Calculated properties

| Crystal | Symmetry | Theory | Result |
|---|---|---|---|
| TiRhP | Pnma | r²SCAN | root-mean-square Fermi speed ⟨v_F²⟩^(1/2) 2.30 10⁵ m/s |
| CuW3O9 | P4/mmm | r²SCAN | root-mean-square Fermi speed ⟨v_F²⟩^(1/2) 6.15 10⁵ m/s |
| Sc$_3$P | Pnma | r²SCAN | root-mean-square Fermi speed ⟨v_F²⟩^(1/2) 1.47 10⁵ m/s |
| SnSiP | P$\bar{3}$m1 | r²SCAN | root-mean-square Fermi speed ⟨v_F²⟩^(1/2) 9.88 10⁵ m/s; r2SCAN plasma frequency spread Δω$_p$ (max − min) 5.21 eV |